Calculated properties

Formula & Space group & Case & Functional & Sommerfeld constant [mJ/(mol K²)] \\
\hline
monoclinic SnZrV$_{2}$Se$_{8}$ & #10 & under 1 GPa pressure & PBEsol+DMFT & 73.81 \\
Ru2B3 & P63/mmc & - & PBEsol+DMFT & 2.490 \\